r2SCAN+rVV10 run on NBrCl in P-1 finished: shortest N–N distance = 1.09 Å, shortest Br–Cl distance = 2.40 Å
r2SCAN run on HfZrGa2 in I-4m2 finished: shortest Ga–Ga distance = 2.52 Å, shortest Hf–Ga distance = 2.77 Å, shortest Zr–Ga distance = 2.80 Å
r2SCAN run on BaRhGa4 in Pmma finished: shortest Rh–Ga distance = 2.36 Å, shortest Ba–Ga distance = 3.34 Å
r2SCAN+rVV10 run on SrCa2Sb2 in P-3m1 finished: shortest Ca–Sb distance = 3.09 Å, shortest Sr–Sb distance = 3.50 Å